First-principles data

According to r²SCAN, PbZnS2 [I-42d, No. 122] has a conventional cell volume of 378.5 Å³, a number of atoms in the cell of 16 and a volume per atom of 23.65 Å³.

At the HISS level, ZrTiNi2Ge4 [P4mm, No. 99] shows a conventional cell volume of 120.3 Å³ and a number of formula units Z of 1.

At the HSEsol level, FeB-type thorium monosilicide shows a conventional cell volume (8 atoms) of 190.2 Å³ and a volume per atom of 23.78 Å³.

According to r²SCAN, Gd2RhIr [Fm-3m, No. 225] has a conventional cell volume (Z = 4) of 327.8 Å³.

According to r²SCAN, MgNi2 [Fd-3m, No. 227] has a conventional cell volume (24 atoms) of 306.5 Å³ and a volume per atom of 12.77 Å³.

At the HSEsol level, ZnBeSe2 [I-42d, No. 122] shows a conventional cell volume (16 atoms) of 309.3 Å³ and a volume per atom of 19.33 Å³.

According to r²SCAN, CsSbSe2 [Cc, No. 9] has a conventional cell volume (16 atoms) of 721.3 Å³.

At the GGA-PBEsol level, AlCdInO4 [R3m, No. 160] shows a conventional cell volume (hexagonal axes) of 256.6 Å³ and a number of atoms in the cell of 21.